DFT results

NiPd₄ (space group No. 12) by r2SCAN (remark: doubtful; another spin order may be lower) -> net magnetic moment 2.43 μB/formula unit
tungsten sulfide selenide (space group No. 62) by r2SCAN -> total spin moment 0.00 μB per formula unit
MoCrLa₂O₈ (space group No. 5) by r2SCAN (remark: doubtful; another spin order may be lower) -> total magnetic moment per formula unit 2.00 μB
V₂ReS₂Se₄ (space group No. 156) by rev-vdW-DF2 (remark: another spin order may be lower) -> net moment 1.98 μB/formula unit
MnIr3 (space group Pm-3m) by TPSS (remark: other calculations of this phase find no net moment) -> net magnetic moment per f.u. 2.27 μ_B
Pt₃PdCo₄ (space group No. 187) by OFR2 (remark: another spin order may be lower) -> magnetic moment 8.90 μB per formula unit
Sn₆PbLa₃ (space group No. 65) by r2SCAN -> magnetic moment 0.00 μB/formula unit
alpha-VSr₂O₄ (space group No. 139) by r2SCAN (remark: other calculations of this phase find no net moment) -> net magnetic moment 1.00 μB/formula unit
AgBS2 (space group I-42d) by r2SCAN -> magnetic moment 0.00 μB per formula unit
RhCaO₃ (space group No. 63) by HSE06 -> net magnetic moment per f.u. 1.0 μ_B
MnP-type manganese monoarsenide (space group No. 62) by PBEsol (remark: not the ground state) -> net magnetic moment 0.00 μB/formula unit
Ti₃AsN (space group No. 63) by PBEsol -> net magnetic moment per f.u. 0.00 μ_B
NbSeS (space group R3m) by optB86b-vdW -> magnetic moment per formula unit 0.00 μB
MnZrSi (space group No. 26) by PBE -> net magnetic moment 0.00 μB per formula unit
Si₄C₁₂ClF₁₅ (space group No. 1) by r2SCAN+rVV10 -> net magnetic moment per f.u. 0.00 μ_B
PdLaSi (space group No. 187) by PBEsol -> magnetic moment 0.00 μB per formula unit